Calculated properties

Compound & Space group & Functional & Result \\
\hline
Eu2CoAl4Si2 & I4/mmm & r2SCAN & unit cell volume (Z = 2) 342.2 Å³ \\
Ag3Ga4 & Amm2 & PBEsol & unit cell volume 241.2 Å³; number of formula units Z 2 \\